crystal & space group & functional & result \\
\hline
orthorhombic Pt$_{2}$Sc$_{5}$ & Ibam, no. 72 & DFT (r2SCAN) & unit cell volume (28 atoms) 574.0 Å³ \\
hexagonal AlZnGd & P6$_{3}$/mmc, no. 194 & DFT (r2SCAN) & unit cell volume (6 atoms) 125.9 Å³ \\
monoclinic CdCuGeO$_{4}$ & P2$_{1}$/c, no. 14 & hybrid DFT (HSE06) & unit cell volume 353.9 Å³; number of formula units Z 4; volume per atom 12.64 Å³ \\
rhombohedral CdHgF$_{2}$ & R$\bar{3}$m, no. 166 & r2SCAN+rVV10 & unit cell volume (hexagonal axes) 252.1 Å³; number of formula units Z 3 \\
Mg2HfAl & P4/mmm & DFT (PBEsol) & unit cell volume 77.16 Å³; number of formula units Z 1 \\
tetragonal Cu$_{3}$SbTe$_{4}$ & I$\bar{4}$2m, no. 121 & AM05 & unit cell volume 443.9 Å³; number of formula units Z 2 \\
monoclinic EuK$_{2}$Si$_{4}$O$_{10}$F & P2$_{1}$/m, no. 11 & DFT (r2SCAN) & unit cell volume 1085 Å³; number of atoms in the cell 72 \\
tetragonal Pb$_{2}$RbF$_{5}$ & I4/mmm, no. 139 & rev-vdW-DF2 & unit cell volume 298.2 Å³; number of formula units Z 2; volume per atom 18.64 Å³ \\
trigonal NbHf$_{2}$O$_{6}$ & P$\bar{3}$m1, no. 164 & PET-OMAD-S (machine-learned potential) & unit cell volume 93.79 Å³; number of formula units Z 1 \\
tetragonal AlGaAg$_{2}$S$_{4}$ & I$\bar{4}$, no. 82 & PET-OMAD-S (machine-learned potential) & unit cell volume (16 atoms) 333.0 Å³ \\
In2F3 & C2/m & DFT (r2SCAN) & unit cell volume (Z = 4) 359.8 Å³; volume per atom 17.99 Å³ \\
tetragonal ordered Sn$_{0.5}$Ge$_{0.5}$O$_{2}$ & P$\bar{4}$2$_{1}$m, no. 113 & LAK & unit cell volume 130.5 Å³; number of atoms in the cell 12 \\
Fr2PuI6 & Fm-3m & r2SCAN+rVV10 & unit cell volume 1656 Å³; number of formula units Z 4 \\
Ce6Pa4O19 & Cm & DFT (r2SCAN) & unit cell volume (Z = 2) 836.9 Å³ \\
Sr2HfZrO6 & I4/m & MACE-MPA-0 (machine-learned potential) & unit cell volume 283.6 Å³; number of formula units Z 2; volume per atom 14.18 Å³ \\
tetragonal VLu$_{2}$N$_{2}$S$_{2}$ & I4$_{1}$/acd, no. 142 & DFT (r2SCAN) & unit cell volume (56 atoms) 835.0 Å³ \\